1. DyIrSi [Pnma]: DFT-r2SCAN avg. Bader charge (Dy) 1.59 e, avg. Bader charge (Ir) -1.72 e, avg. Bader charge (Si) 0.13 e
2. Fe5IrAl6 [Cmmm]: DFT-r2SCAN elastic stiffness constant C11 290 GPa, elastic stiffness constant C12 81.8 GPa, elastic stiffness constant C13 110 GPa, elastic stiffness constant C22 292 GPa, elastic stiffness constant C23 112 GPa, elastic stiffness constant C33 198 GPa
3. Y2MgZn4 [C2/m], (010) surface, ending in Y2MgZn4 over Y2MgZn4: DFT-r2SCAN workfunction 3.85 eV
4. NpLa2O4S [P4/mmm]: r2SCAN+U cell volume per atom 17.2 Å³ per atom
5. ZnRhIrTa [Imm2]: r2SCAN+D3(BJ) computed electronic band gap 0.00 eV
6. Pd2CoTi3 [P4/mmm]: DFT-r2SCAN L* value 72, CIELAB a* 5, CIE 1976 b* coordinate -1, CIELAB chroma C* 6
7. Al2ZrSi2 [P-3m1]: DFT-PBEsol (remark: without LO-TO splitting) highest Γ-point phonon frequency 409 cm⁻¹
8. CaSrS2O8 [R-3]: r2SCAN-L orientationally averaged effective hole mass (harmonic average) 2.992 m_e
9. AlF3 [Cmcm], Al(i): DD-RSH-CAM ε(+/3+) − E_v 8.16 eV, E_c − ε(+/3+) 7.48 eV, ε(0/+) − E_v 12.27 eV, E_c − ε(0/+) 3.37 eV, ε(-/0) − E_v 14.48 eV, E_c − ε(-/0) 1.16 eV
10. USnO [P4/nmm]: DFT-r2SCAN site-resolved magnetic moment (U) 2.10 μB, site-resolved magnetic moment (O) -0.05 μB
11. D03 GaFe3 [Fm-3m], at 4 gigapascals: DFT (LDA) softest optical mode frequency at q = 0 (negative if unstable) 218.9 cm⁻¹
12. Fe9Nb2Sc [R-3m]: DFT-r2SCAN principal EFG component V_zz at the Sc site 2.63 ×10²¹ V/m², Sc quadrupolar asymmetry parameter η_Q 0.00, magnitude of the Sc quadrupole coupling constant 14.0 MHz, maximum scandium nuclear quadrupole resonance (NQR) frequency 3.00 MHz, principal EFG component V_zz at the Nb site 2.07 ×10²¹ V/m², Nb quadrupolar asymmetry parameter η_Q 0.00
13. SnGaLiS4 [I-4]: RS-DDH computed min. direct gap 3.751 eV
14. Ru4Mg4Y5 [I4/m]: DFT-r2SCAN average Bader volume of Y 17.3 Å³, average Bader volume of Mg 8.0 Å³, average Bader volume of Ru 39.7 Å³
15. Np3MnLi3Se8 [R-3m]: DFT-r2SCAN computed electronic band gap 0.00 eV
16. BiTl2Ag3O6 [C2/m], +0.8% isotropic strain within the (100) plane: DFT-PBEsol softest optical mode frequency at q = 0 (negative if unstable) 10.19 cm⁻¹